DFT results

Ba<sub>6</sub>Ru<sub>3</sub>O<sub>12</sub>Cl<sub>2</sub> (space group P-3m1) was studied in r²SCAN, where its elastic constant (C11) equals 110 GPa, its elastic constant (C12) equals 37.2 GPa, its elastic constant (C13) equals 33.3 GPa, its elastic constant (C33) equals 110 GPa, its elastic constant (C44) equals 13.0 GPa and its elastic constant (C14) equals 1.5 GPa. Within r²SCAN, Pd<sub>8</sub>GeAs<sub>2</sub> (space group C2/m) is found to have a shear modulus of 30.0 GPa, a Young's modulus of 84.7 GPa, a Poisson ratio of 0.41, a density of 10.6 g/cm³, a hydrostatic bulk modulus of 157 GPa and a universal anisotropy index of 0.92. RbK2GaI4 (space group P2/m, no. 10) was studied in r2SCAN+rVV10, where its mean Bader charge (Rb) equals 0.81 e, its mean Bader charge (K) equals 0.83 e, its mean Bader charge (Ga) equals 0.59 e and its mean Bader charge (I) equals -0.76 e. FrNa<sub>2</sub>NbSe<sub>4</sub> (francium sodium niobium selenide) (space group I-42m) was studied in r2SCAN+rVV10 shifted to the HSE06 gap, where its refractive index at 589 nm (across c) equals 2.42 and its refractive index at 589 nm (along c) equals 2.43. HfZr<sub>2</sub>C<sub>2</sub> (hafnium zirconium carbide) (space group R-3m) (in the HfTi<sub>2</sub>C<sub>2</sub> lattice) was studied in PBEsol, where its resistivity at 300 K equals 15 μΩ cm. the Hf-Zn-Ga compound Hf<sub>6</sub>ZnGa (space group P4/mmm) was studied in r²SCAN (remark: metallic, and in good metals electrons carry most of the heat), where its bulk over shear modulus equals 1.81, its longitudinal sound speed equals 3.90 km/s, its transverse sound speed equals 2.20 km/s, its mean sound speed equals 2.45 km/s, its Debye temperature equals 270 K and its minimum lattice thermal conductivity equals 0.63 W/(m K). Within r2SCAN+rVV10, ScPTe (space group Pmmn) is found to have a field gradient Vzz (Te) of 20.5 ×10²¹ V/m² and a field gradient's asymmetry (Te) of 0.27. PbB<sub>4</sub>O<sub>7</sub> (space group Pmn2<sub>1</sub>) was studied in r²SCAN, where its switching barrier upper bound equals 198 meV/atom, its polar well depth upper bound equals 94.7 meV/atom, its ideal switching field upper bound equals 84.5 MV/cm and its non-polar reference's energy above the crystal equals 94.7 meV/atom. Within PBEsol+U, Sr<sub>2</sub>Cu<sub>3</sub>O<sub>4</sub>Br<sub>2</sub> (space group I4/mmm) is found to have an electronic permittivity of 5.12, an ionic permittivity of 5.00, a refractive index of 2.26, a birefringence of 0.526, a reflectance below the gap of 0.150 and an electronic polarisability of 27.2 Å³ per formula unit. the Au-Sn-Bi compound Au<sub>2</sub>SnBi (space group P3m1) was studied in SevenNet-l3i5 (machine-learned potential), where its shear modulus (Hill average) equals 10.17 GPa, its Young's modulus (Hill average) equals 29.12 GPa, its elastic constant C11 equals 85.25 GPa, its elastic constant C12 equals 65.77 GPa, its elastic constant C13 equals 64.96 GPa and its elastic constant C33 equals 79.85 GPa. Mg30NiVO32 (space group P4/mmm) (at 300 K) was studied in r2SCAN+U, where its lattice thermal conductivity equals 35 W/(m K), its isotopically pure lattice thermal conductivity equals 36 W/(m K), its lattice thermal conductivity in 100 nm grains equals 14 W/(m K), its lattice thermal diffusivity equals 11 mm²/s, its isochoric heat capacity equals 3.29 MJ/(m³ K) and its heat capacity weighted anharmonic linewidth percent of frequency equals 0.73. Within r²SCAN, CdGa<sub>4</sub>As<sub>4</sub>S (space group R3m) is found to have an isochoric specific heat at 298 K of 0.320 J/(g K). α-CrF<sub>4</sub> (space group P4<sub>2</sub>/mnm) was studied in r2SCAN+U+rVV10, where its gap slope with pressure equals -9.1 meV/GPa, its computed gap slope with log volume equals 0.20 eV, its computed least direct gap slope with log volume equals 0.22 eV, its log moment slope with log volume equals 0.03 and its hydrostatic bulk modulus equals 22.4 GPa. ZrTaS2Te2 (space group P3m1) (-1.2% uniaxial strain along [1-100]) was studied in r2SCAN+D3(BJ), where its mean transverse strain equals 0.267 %. PbMnO3 (space group P2/c) was studied in r2SCAN+U+rVV10, where its magnetisation equals 0.49 T and its spin polarisation at Fermi level equals 75 %. V2SiO5 (space group I41/amd) (-3% uniaxial strain along [001]) was studied in MACE-MPA-0 (machine-learned potential), where its volume equals 11 Å³ per atom. Within r²SCAN, Ca<sub>2</sub>Ir<sub>3</sub>Ge (calcium iridium germanide) (space group R-3m) is found to have a permittivity at 633 nm (ε1) of -13 and a permittivity at 633 nm (ε2) of 27. Electrons in CaSn2Se3 (space group Immm) was studied in HSE06 + spin-orbit coupling, where its highest power factor over relaxation time (300 K) equals 13 ×10¹⁰ W/(m K² s), its highest power factor over relaxation time (600 K) equals 37 ×10¹⁰ W/(m K² s) and its highest power factor over relaxation time (900 K) equals 64 ×10¹⁰ W/(m K² s). Within r²SCAN, Ba<sub>3</sub>MgSn<sub>2</sub>O<sub>9</sub> (barium magnesium tin oxide) (space group P-3m1) is found to have an electrons per atom (filled shells, Ba 5p) of 5.9, a band centre from the Fermi level (filled shells, Ba 5p) of -10.25 eV, an electrons per atom (filled shells, Sn 5s) of 0.6, a band centre from the Fermi level (filled shells, Sn 5s) of -6.28 eV, an electrons per atom (filled shells, Sn 5p) of 0.9 and a band centre from the Fermi level (filled shells, Sn 5p) of -3.59 eV. the Sr-Ca-Pd-Al compound SrCaPdAl (space group R3m) was studied in r2SCAN+rVV10, where its shear modulus equals 7.2 GPa, its Young's modulus equals 20.0 GPa, its Poisson ratio equals 0.38, its density equals 3.43 g/cm³, its hydrostatic bulk modulus equals 25.2 GPa and its universal anisotropy index equals 1.5. the Co-Ga-Sn compound Co<sub>3</sub>Ga<sub>2</sub>Sn<sub>2</sub> (space group Immm) was studied in r²SCAN, where its largest atomic moment equals 0.90 μB, its magnetisation equals 0.18 T, its size of the spin polarisation at Fermi level equals 3 % and its lead of parallel spins over the best other order equals 14 meV per magnetic atom. the Cr-Pt-Cd compound CrPt<sub>2</sub>Cd (space group P4/mmm) (-2.4% [110] uniaxial strain) was studied in HSE06, where its net magnetic moment equals 0.0 μB per atom. Within r²SCAN, the Ba-Mg-Ag-Au compound Ba<sub>2</sub>MgAgAu (space group P4/nmm) is found to have a mean Bader charge (Ba) of 1.18 e, a mean Bader charge (Mg) of 1.22 e, a mean Bader charge (Ag) of -2.20 e and a mean Bader charge (Au) of -1.39 e. the Y-Ag-Au compound Y<sub>2</sub>Ag<sub>2</sub>Au (space group I4/mmm) was studied in r²SCAN, where its nearest neighbours (Ag–Ag) equals 2.91 Å, its nearest neighbours (Y–Ag) equals 3.08 Å and its nearest neighbours (Y–Au) equals 3.11 Å.